DFT results

According to r²SCAN, tetragonal Sc$_{15}$C$_{19}$ in P4/mnc has a formation energy relative to the convex hull of 0.0 meV per atom, an E$_{coh}$ per atom of 6.59 eV atom⁻¹, a D(E$_{F}$) of 0.27 per eV per atom, a bare electronic specific heat coefficient γ of 21.8 mJ/(mol K²) and a ρ of 3.61 g/cc. At the r²SCAN level, tetragonal Pt$_{6}$Sr$_{2}$BAs in I4mm shows a formation energy relative to the convex hull of 57 meV per atom, an E$_{coh}$ per atom of 5.42 eV atom⁻¹, a D(E$_{F}$) of 0.17 per eV per atom, a bare electronic specific heat coefficient γ of 4.0 mJ/(mol K²), a ρ of 13.05 g/cc and an energy of formation including the spin-orbit interaction of -0.692 eV atom⁻¹. According to r²SCAN+rVV10, monoclinic InSbTe$_{3}$ in P2$_{1}$/m has a formation energy relative to the convex hull of 13 meV per atom, an E$_{coh}$ per atom of 2.85 eV atom⁻¹, a D(E$_{F}$) of 0.08 per eV per atom, a bare electronic specific heat coefficient γ of 1.00 mJ/(mol K²), a ρ of 6.36 g/cc and an energy of formation including the spin-orbit interaction of -0.255 eV atom⁻¹. According to PBEsol+DMFT, PdCo2PtGe2 in Amm2 (at 4.5 GPa) has an electronic specific heat coefficient C$_{el}$/T of 28.368 mJ/(mol K²). According to r²SCAN, orthorhombic NiCrB$_{3}$ in Cmcm has a formation energy relative to the convex hull of 6 meV per atom, an E$_{coh}$ per atom of 5.65 eV atom⁻¹, a D(E$_{F}$) of 0.28 per eV per atom, a bare electronic specific heat coefficient γ of 3.35 mJ/(mol K²) and a ρ of 6.08 g/cc. At the r²SCAN+rVV10, harmonic, at constant volume level, orthorhombic Zn$_{2}$MgS$_{3}$ in Cmc2$_{1}$ shows a r2SCAN harmonic phonon heat capacity at 298 K of 133.2 J/(mol K). According to r²SCAN, tetragonal Ga$_{5}$Pt in I4/mcm has a formation energy relative to the convex hull of 25 meV per atom, an E$_{coh}$ per atom of 3.61 eV atom⁻¹, a D(E$_{F}$) of 0.13 per eV per atom, a bare electronic specific heat coefficient γ of 1.86 mJ/(mol K²), a ρ of 8.78 g/cc and an energy of formation including the spin-orbit interaction of -0.291 eV atom⁻¹. According to r²SCAN, tetragonal RhVNb$_{2}$ in P4$_{2}$/mmc has a formation energy relative to the convex hull of 64 meV per atom, an E$_{coh}$ per atom of 6.01 eV atom⁻¹, a D(E$_{F}$) of 0.78 per eV per atom, a bare electronic specific heat coefficient γ of 7.32 mJ/(mol K²) and a ρ of 8.80 g/cc.